{"compound": "CsPaOS₂", "space_group": "P2₁/m", "method": "HSE06", "calculated band gap [eV]": 3.46}
{"compound": "gamma′-TiCo₃", "system": "biaxial ε∥ = +2.4%, (110) plane", "method": "r2SCAN", "remark": "doubtful", "density [g/cm³]": 7.841, "mean distance to the nearest neighbour [Å]": 2.495, "shortest distance from Co to its first shell of neighbours [Å]": 2.495, "longest distance from Co to its first shell of neighbours [Å]": 2.597, "strain normal to the (110) plane [%]": -1.615}
{"compound": "a-Ge₁₁As₁₉Se₇₀", "method": "r2SCAN", "remark": "a learned potential made the glass", "static dielectric constant": 9.434}
{"compound": "Ti3NbIr2", "space_group": "Cmmm", "method": "r2SCAN", "shear modulus [GPa]": 96.4, "Young's modulus [GPa]": 251, "Poisson ratio": 0.30, "density [g/cm³]": 11.2, "hydrostatic bulk modulus [GPa]": 208, "universal anisotropy index": 0.07}
{"compound": "Ca2AlSn", "space_group": "P21/m", "method": "r2SCAN", "states at the Fermi level per eV per atom of its element (Ca 3d)": 0.32, "states at the Fermi level per eV per atom of its element (Al 3p)": 0.57, "states at the Fermi level per eV per atom of its element (Sn 5s)": 0.006, "states at the Fermi level per eV per atom of its element (Sn 5p)": 0.26}
{"compound": "Hf₂Zr₃Nb₃N₈", "space_group": "Im-3m", "method": "r2SCAN", "remark": "the magnetic order is undecided", "magnetic moment [μB per atom]": 0.00}
{"compound": "Ba₃B₂N₄", "space_group": "P2₁2₁2₁", "system": "wavelength: 355, thickness: 2000, diameter: 50, bias: 3, gap: HSE06, bands: semilocal, hole mobility: 3", "method": "HSE06, with r²SCAN's spin-orbit correction", "remark": "with an input set by hand", "calculated band gap in the photodiode [eV]": 3.56}
{"compound": "Ba3Ti2S6", "space_group": "I4/mmm", "system": "+0.5% biaxial strain in the (001) plane", "method": "MACE-MPA-0 (machine-learned potential)", "energy relative to the unstrained cell [meV/atom]": 0.384, "mean in-plane stress, positive in tension [GPa]": 0.471}
{"compound": "AcCl3", "space_group": "P63/m", "method": "r²SCAN+rVV10", "rms displacement along one axis at 0 K (Ac) [Å]": 0.033, "rms displacement along one axis at 0 K (Cl) [Å]": 0.056}
{"compound": "β'-Mo₉O₂₆", "method": "r²SCAN+U", "electron effective mass [electron masses]": 0.37}
{"compound": "Mg8PdCu2", "space_group": "Immm", "method": "r2SCAN", "unscreened plasma energy of free electrons [eV]": 6.13, "least unscreened plasma energy over polarisations [eV]": 5.63, "lowest plasmon [eV]": 11.96, "plasmonic quality −ε1/ε2 at 633 nm": 0.35, "sunlight absorbed by an opaque piece [%]": 23, "daylight through a 10 nm film [%]": 19}
{"compound": "D022 TaAl₃", "method": "r2SCAN", "rms displacement at 298 K (Ta, c) [Å]": 0.050, "rms displacement at 298 K (Ta, perpendicular to c) [Å]": 0.051, "rms displacement at 298 K (Al, c) [Å]": 0.077, "rms displacement at 298 K (Al, perpendicular to c) [Å]": 0.067}
{"compound": "Sr5Ca3Mn7FeO24", "space_group": "Cm", "method": "r²SCAN+U", "electrons per atom (filled shells, Mn 3d)": 4.8, "band centre from the Fermi level (filled shells, Mn 3d) [eV]": -4.22, "electrons per atom (filled shells, Fe 3d)": 5.6, "band centre from the Fermi level (filled shells, Fe 3d) [eV]": -5.75, "electrons per atom (filled shells, O 2p)": 5.1, "band centre from the Fermi level (filled shells, O 2p) [eV]": -2.49}
{"compound": "Sr₃CaSb₂O₉", "space_group": "P2₁/c", "method": "r2SCAN", "formation energy [eV per atom]": -2.58}
{"compound": "Sc₄IrBi₂", "space_group": "I4/mcm", "method": "r2SCAN", "formation energy [eV per atom]": -0.86}
{"compound": "R-3c Ni3C(01-12) on P41212 TeO2(101)", "method": "r²SCAN+rVV10", "shortest distance across [Å]": 1.86, "interface dipole [eV]": -0.433}
{"compound": "Pu₃Pb", "space_group": "Pm-3m", "method": "r2SCAN", "colour CIELAB (L*)": 81, "colour CIELAB (a*)": -3, "colour CIELAB (b*)": 6, "colour CIELAB (C*)": 7}
{"compound": "Mg₂Pt₃Al", "space_group": "P-3m1", "method": "r2SCAN", "calculated band gap with spin-orbit coupling [eV]": 0.00}
{"compound": "SrMgAgSn₂", "space_group": "I-4m2", "system": "ε = +3% along [001], all other strain components zero", "method": "PBEsol", "lowest optical phonon at the zone centre (negative if imaginary) [cm⁻¹]": 43.00}
{"compound": "A-La₂O₃", "system": "(Ge_La + Oᵢ) complex", "method": "HSE06", "remark": "the host may rearrange around Ge_La–O_i(-3)", "net spin moment (charge -3) [μB]": 0}
{"compound": "Ta8Tc", "space_group": "I4/mmm", "method": "r2SCAN", "states at the Fermi level [per eV per atom]": 0.91}
{"compound": "Sc₅AsTe₅", "space_group": "C2/m", "system": "neutral V_Te (site 3 of 3), simulation box of 33 atoms", "method": "HSE06", "density of states within about 0.4 eV of the Fermi level [states/eV per atom]": 0.369}
{"compound": "NiAuGa₂Te₄", "space_group": "I-4", "method": "r2SCAN", "mean spins with what they induce (Ni) [μB]": 0.90}
{"compound": "Na3U3NpN8", "space_group": "R-3m", "method": "r²SCAN shifted to the HSE06 gap", "calculated onset above band gap [eV]": 0.35, "onset of direct absorption at 10 per μm [eV]": 4.19, "direct absorption at 589 nm [per μm]": 0.00, "efficiency of an ideal solar cell 0.5 μm thick by direct absorption [%]": 9.4}